CoZnGe in P42/mmc by r2SCAN meta-GGA → Im ε$_{inter}$ at ħω = 0.5 eV 21, Im ε$_{inter}$ at ħω = 0.75 eV 14, Im ε$_{inter}$ at ħω = 1 eV 9.4, Im ε$_{inter}$ at ħω = 1.25 eV 7.8, Im ε$_{inter}$ at ħω = 1.5 eV 6.8, Im ε$_{inter}$ at ħω = 2 eV 6.2
Au$_7$Al$_5$ in No. 12 by r2SCAN meta-GGA → Im ε$_{inter}$ at ħω = 0.5 eV 79, Im ε$_{inter}$ at ħω = 0.75 eV 64, Im ε$_{inter}$ at ħω = 1 eV 57, Im ε$_{inter}$ at ħω = 1.25 eV 39, Im ε$_{inter}$ at ħω = 1.5 eV 36, Im ε$_{inter}$ at ħω = 2 eV 26
EuYb$_2$SbBr$_3$ in No. 123 by r²SCAN+rVV10 → Im ε$_{inter}$ at ħω = 0.5 eV 10, Im ε$_{inter}$ at ħω = 0.75 eV 6.2, Im ε$_{inter}$ at ħω = 1 eV 3.8, Im ε$_{inter}$ at ħω = 1.25 eV 2.6, Im ε$_{inter}$ at ħω = 1.5 eV 2.0, Im ε$_{inter}$ at ħω = 2 eV 2.4
Ti$_2$Al in No. 194 by r2SCAN meta-GGA → Im ε$_{inter}$ at ħω = 3 eV 17, Im ε$_{inter}$ at ħω = 5 eV 4.9
Ni$_2$GaAl$_3$ in No. 115 by r2SCAN meta-GGA → Im ε$_{inter}$ at ħω = 3 eV 16, Im ε$_{inter}$ at ħω = 5 eV 5.9
ScTiSnC in No. 164 by r2SCAN meta-GGA → Im ε$_{inter}$ at ħω = 0.5 eV 35, Im ε$_{inter}$ at ħω = 0.75 eV 29, Im ε$_{inter}$ at ħω = 1 eV 21, Im ε$_{inter}$ at ħω = 1.25 eV 21, Im ε$_{inter}$ at ħω = 1.5 eV 23, Im ε$_{inter}$ at ħω = 2 eV 18
LaSc$_2$Zr in No. 160 by r2SCAN meta-GGA → Im ε$_{inter}$ at ħω = 3 eV 11, Im ε$_{inter}$ at ħω = 5 eV 4.3
RbPaPo3 in P63/mmc by r²SCAN+rVV10 → Im ε$_{inter}$ at ħω = 3 eV 6.0, Im ε$_{inter}$ at ħω = 5 eV 5.8
La$_2$AgAu$_2$ in No. 127 by r2SCAN meta-GGA → Im ε$_{inter}$ at ħω = 3 eV 6.3, Im ε$_{inter}$ at ħω = 5 eV 6.8
Ba$_2$CaBiO$_6$ in No. 225 by r2SCAN meta-GGA → Im ε$_{inter}$ at ħω = 0.5 eV 7.0, Im ε$_{inter}$ at ħω = 0.75 eV 1.4, Im ε$_{inter}$ at ħω = 1 eV 0.56, Im ε$_{inter}$ at ħω = 1.25 eV 0.28, Im ε$_{inter}$ at ħω = 1.5 eV 0.50, Im ε$_{inter}$ at ħω = 2 eV 0.03
Sc6Ag2CO in Fm-3m by r2SCAN meta-GGA → Im ε$_{inter}$ at ħω = 0.5 eV 34, Im ε$_{inter}$ at ħω = 0.75 eV 19, Im ε$_{inter}$ at ħω = 1 eV 15, Im ε$_{inter}$ at ħω = 1.25 eV 12, Im ε$_{inter}$ at ħω = 1.5 eV 11, Im ε$_{inter}$ at ħω = 2 eV 12
Zr$_2$AgAl in No. 139 by r2SCAN meta-GGA → Im ε$_{inter}$ at ħω = 0.5 eV 68, Im ε$_{inter}$ at ħω = 0.75 eV 40, Im ε$_{inter}$ at ħω = 1 eV 27, Im ε$_{inter}$ at ħω = 1.25 eV 22, Im ε$_{inter}$ at ħω = 1.5 eV 15, Im ε$_{inter}$ at ħω = 2 eV 13